First-principles data

| Formula | Space group | Functional | Conventional cell volume [Å³] | Number of formula units Z | Volume per atom [Å³] |
|---|---|---|---|---|---|
| CdFe3 | Pm-3n | PBEsol | 105.5 | 2 | 13.19 |